Simulation summary

Calculations on Sc₂Ga₂Al [Fdd2, No. 43] with r2SCAN meta-GGA yield a mean Bader basin volume (Sc) of 12.5 Å³, a mean Bader basin volume (Ga) of 25.4 Å³ and a mean Bader basin volume (Al) of 17.2 Å³.